DFT (r2SCAN) run on Sr2Mg15Ag2 [R-3m] finished: average net Bader charge per Sr atom = 1.29 e, average net Bader charge per Ag atom = -1.53 e
DFT (r2SCAN) run on NaPd2PtSi2 [Imm2] finished: average net Bader charge per Na atom = 0.83 e, average net Bader charge per Pd atom = -0.59 e, average net Bader charge per Pt atom = -1.09 e, average net Bader charge per Si atom = 0.71 e
DFT (r2SCAN) run on ZrGeF6 [No. 225] finished: average net Bader charge per Zr atom = 2.90 e, average net Bader charge per Ge atom = 1.65 e, average net Bader charge per F atom = -0.76 e
DFT (r2SCAN) run on Sc2Co3Ru [P63/mmc] finished: average net Bader charge per Sc atom = 1.51 e, average net Bader charge per Co atom = -0.58 e, average net Bader charge per Ru atom = -1.27 e
DFT (r2SCAN) run on Zr2Te [No. 12] finished: average net Bader charge per Zr atom = 0.68 e, average net Bader charge per Te atom = -1.36 e
DFT (r2SCAN) run on TlCuZrS3 [No. 63] finished: average net Bader charge per Tl atom = 0.70 e, average net Bader charge per Cu atom = 0.46 e, average net Bader charge per Zr atom = 2.15 e, average net Bader charge per S atom = -1.10 e
r²SCAN+rVV10 run on La4BiTeSe2 [No. 10] finished: average net Bader charge per La atom = 1.53 e, average net Bader charge per Bi atom = -1.60 e, average net Bader charge per Te atom = -1.40 e, average net Bader charge per Se atom = -1.55 e
DFT (r2SCAN) run on Ta8Nb [No. 139] finished: average net Bader charge per Ta atom = -0.02 e, average net Bader charge per Nb atom = 0.13 e